Calculated properties

| Formula | Symmetry | Method | r2SCAN electron mean free path at room temperature, including any spin-orbit correction [nm] | Resistivity due to phonon scattering at room temperature, calculated with the r2SCAN functional and any correction for spin-orbit interaction [uOhm cm] | ρ(300 K) for 8 nm × 8 nm wire (r2SCAN, SOC-corrected where applicable) [uOhm cm] | Electron mean free time in the Drude model at room temperature [fs] | ρ_max/ρ_min over directions (r2SCAN, SOC-corrected where applicable) | Minimum over directions of the phonon-limited resistivity ρ at room temperature (r2SCAN, with SOC correction if any) [uOhm cm] |
|---|---|---|---|---|---|---|---|---|
| CaIrSn2 | Cmcm | the Boltzmann equation for a metal (on r2SCAN's electron-phonon coupling, with PBEsol's spin-orbit correction) | 8.4 | 27.29 | 32.7 | 12.9 | 2.28 | 18.60 |